{"formula": "orthorhombic BaSrLa2Au8", "sg": "Immm", "xc": "vdW-DF", "remark": "doubtful: it includes the strain energy of another functional's geometry", "mixing energy relative to BaLaAu4 and SrLaAu4 in the P6/mmm structure [meV per atom]": 2.688}